Al3PAs2 [P3m1], at 3 GPa
functional: PBEsol
frequency of the lowest Γ-point optical mode (negative values denote imaginary frequencies): 60.92 1/cm
orientation-averaged phonon thermal conductivity at 300 K: 44.35 W/m·K
phonon thermal conductivity perpendicular to the c-axis at 300 K: 47.83 W/m·K
lattice contribution to the c-axis thermal conductivity at 300 K: 37.39 W/m·K
orientation-averaged phonon thermal conductivity at 300 K for isotopically pure material: 44.35 W/m·K

tetragonal CaGeN2 (001) on an orthorhombic CoAsS (010) substrate
functional: r²SCAN+rVV10
W_sep: 1.74 J/m^2
minimum distance across the interface d_min: 1.65 Å
interfacial dipole: -1.32 eV

intermetallic La2Pt2Sn [P4/mbm]
functional: r2SCAN
absorption cross section per unit volume of a small sphere in water from 400 to 700 nm: 16 μm²/μm³
absorption cross section per unit volume of a small sphere in water from 700 to 1350 nm: 7.2 μm²/μm³

zinc-blende AlP
functional: r2SCAN
shear elastic modulus: 51.6 GPa
Young's modulus: 130 GPa
transverse contraction ratio: 0.26
ρ: 2.34 g/cm3
inverse volume compressibility: 90.3 GPa
universal anisotropy index A^U: 0.51
lab value: density = 2.424 g/cm³ (zincblende, calculated from unit cell), bulk modulus = 95 GPa

Zn2AlO2N [Cmc21], at 300 K
functional: r2SCAN
single-grain lattice thermal conductivity κl (a axis, 100 nm grain): 8.5 W/m·K
b-axis lattice thermal conductivity of a single 100 nm grain: 9.8 W/m·K
lattice thermal conductivity along the c axis within a single 100 nm grain: 10 W/m·K

PbSbF7 [P-1]
functional: r²SCAN+rVV10
mean onsite force constant of the lead atoms: 92 N/m
mean onsite force constant of the antimony atoms: 803 N/m
mean onsite force constant of the fluorine atoms: 149 N/m

intermetallic CoNiSn6 [C2/m]
functional: r2SCAN
density of states at the Fermi level: 0.33 per eV per atom

Y2MnScS6 (yttrium manganese scandium sulfide) [P21/c]
functional: r2SCAN
per-atom electron population of the occupied Y(4d) states: 1.7
per-atom electron population of the occupied Mn(3d) states: 5.3
mean energy of the filled manganese 3d states measured from the valence band edge: -3.17 eV
per-atom electron population of the occupied Sc(3d) states: 1.6
per-atom electron population of the occupied S(3p) states: 4.8
mean energy of the filled sulfur 3p states measured from the valence band edge: -2.52 eV

Cu2MnTi3(PO4)6 [P1]
functional: r²SCAN+U
V/N: 12.2 Å^3/atom

Sc3CrC4 (scandium chromium carbide) [Immm]
functional: r2SCAN
maximum magnetic moment on an individual atom: 2.26 μB
Js: 0.00 T
magnitude of the spin polarization at the Fermi level: 0.00 %
energy of the lowest non-ferromagnetic order relative to the ferromagnetic state: -272 meV per magnetic atom

intermetallic YPd9Au2 [P4/mmm]
functional: r2SCAN
heat of formation: -0.33 eV atom⁻¹

MgGeF6 [Fm-3m]
functional: r2SCAN
r²SCAN bandgap excluding SOC: 6.87 eV

intermetallic Sr2Sn [Pnma], substitutional Ba impurity at the Sr site, site 4c at 0.02 0.25 0.18, in the growth that favours it most
functional: r²SCAN with HSE06 band edges
formation energy E_f of the defect with charge 0 for a Fermi level at the top of the valence band: 0.10 eV

TiCo2Au [P4/mmm]
functional: r2SCAN
net magnetic moment μ: 0.26 μB per atom

DyTmCu2O4 [P-3m1]
functional: r2SCAN
remark: 4f levels left out
convex hull distance ΔE_hull: 28 meV per atom
ρ: 7.27 g/cm3

BeO (beryllium oxide) [P42/mnm], conduction electrons
functional: HSE06 + spin-orbit coupling
largest ratio of power factor to scattering time at 300 K: 3.2 ×10¹⁰ W/(m K² s)
largest ratio of power factor to scattering time at 600 K: 8.7 ×10¹⁰ W/(m K² s)
largest ratio of power factor to scattering time at 900 K: 16 ×10¹⁰ W/(m K² s)

orthorhombic V2MoO8 (010) on a tetragonal PtS (100) substrate
functional: r²SCAN+rVV10
W_sep: 1.24 J/m^2
minimum distance across the interface d_min: 2.01 Å

MnTa4C2S4 [P2/m]
functional: r2SCAN
C46: -8.3 GPa

CaCu3Si (calcium copper silicide) [I4mm]
functional: r2SCAN
remark: doubtful: two programs disagree under PBEsol
unit-cell parameter a: 4.203 Å
unit cell dimension c: 9.167 Å

YRh3Si2 [P6/mmm]
functional: AM05
V/N: 15.6 Å^3/atom

C15H13NO2 [P-1]
functional: r²SCAN+rVV10 shifted to the HSE06 gap
calculated absorption threshold measured from the band-gap energy: 0.07 eV
optical absorption edge at 10 μm⁻¹ (direct transitions only): 2.48 eV
α_dir(589 nm): 0.00 per μm
theoretical maximum power conversion efficiency of a 0.5 μm thick solar cell from direct absorption: 14.4 %

wolframite-type GaTaO4
functional: r2SCAN
shear elastic modulus: 95 GPa
Young's modulus: 250 GPa

ordered Hf0.5Zr0.5O2 [Pc], substitutional La impurity at the Hf site adjacent to a substitutional Ti impurity at the Hf site, an ordered alloy
functional: HSE06
defect magnetic moment μ in the q = 0 state: 1 μB
defect magnetic moment μ in the q = -1 state: 0 μB
defect magnetic moment μ in the q = -2 state: 1 μB
defect magnetic moment μ in the q = -3 state: 2 μB

SiBCNH3Cl5 [P21/m]
functional: r²SCAN+rVV10
convex hull distance ΔE_hull: 112 meV per atom
atomization energy per atom: 4.03 eV atom⁻¹
ρ: 1.93 g/cm3

intermetallic Sc4RuRh2 [R-3m]
functional: r2SCAN
bare plasma frequency ωpl: 2.67 eV
rms band velocity at the Fermi level: 3.03 ×10⁵ m/s
ρ0λ product: 22.4 ×10⁻¹⁶ Ω m²
min. plasma freq.: 2.62 eV
maximum plasma frequency: 2.78 eV
best-axis ρλ: 20.8 ×10⁻¹⁶ Ω m²

ordered ZnP0.5Sb0.25As1.25 [Cm]
functional: PET-OMAD-S (machine-learned potential)
K0: 64 GPa

intermetallic Ti2Bi [I4/mmm]
functional: r²SCAN+rVV10
V/N: 20.9 Å^3/atom

V4SiSe4S4 [F-43m]
functional: r2SCAN
remark: the magnetic order is undecided
net magnetic moment μ: 0.00 μB per atom

Ga3AlPN3 [Pm], -0.8% uniaxial strain along [100]
functional: HSE06
V/N: 13.0 Å^3/atom

intermetallic EuHgSn [P63mc]
functional: r2SCAN
per-atom electron population of the occupied Eu(5d) states: 1.8
band center ε_5d − EF of occupied Eu states: -3.28 eV
per-atom electron population of the occupied Eu(4f) states: 6.9
band center ε_4f − EF of occupied Eu states: -0.46 eV
per-atom electron population of the occupied Hg(5d) states: 9.9
band center ε_5d − EF of occupied Hg states: -8.02 eV

PtN2 [Pa-3], interstitial H
functional: r²SCAN with HSE06 band edges
trap level Et − Ev (+1/0): 1.29 eV
trap depth Ec − Et (+1/0): 1.16 eV
trap level Et − Ev (0/-1): 1.92 eV
trap depth Ec − Et (0/-1): 0.53 eV

ordered Cd0.2Hg0.8S (010) surface [Cm], 6.2 Å film
functional: HSEsol
E_vac − E_CBM: 4.35 eV